Computed values

Task: estimate the r2SCAN+U with the gap of HSE06, with independent particles result for monoclinic HfV2O6 (C2/m).
Answer: film's extinction coefficient k at 365 nm 0.19 and film's refractive index n at 365 nm 2.25

Q: What does r2SCAN+U with the gap of HSE06, with independent particles give for monoclinic WO2?
A: The film's extinction coefficient k at 365 nm is 0.99 and the film's refractive index n at 365 nm is 2.88.